DFT results

| compound | symmetry | functional | result |
|---|---|---|---|
| LiGaS2 | P3m1 | PBEsol | unit-cell volume (Z = 1) 78.65 Å³; volume per atom 19.66 Å³ |
| HfAu2Cu | No. 123 | PBEsol | unit-cell volume 65.77 Å³; number of atoms in the cell 4 |
| YBi3O6 | No. 14 | r²SCAN+U | unit-cell volume (40 atoms) 730.4 Å³ |
| LuFe2O4 | No. 166 | r²SCAN+U+rVV10 | unit-cell volume (hexagonal axes, Z = 3) 256.0 Å³; volume per atom 12.19 Å³ |